Computed values

We ran r²SCAN+rVV10 on InSbTe2 in R3m and found that its interband onset is 0.42 eV, its plasmonic quality −ε1/ε2 at 633 nm is 0.04, its sunlight absorbed by an opaque piece is 36 %, its daylight through a 10 nm film is 11 %, its width of hyperbolic range is 0.00 eV and its mean interband ε2 from 800 to 2500 nm is 28.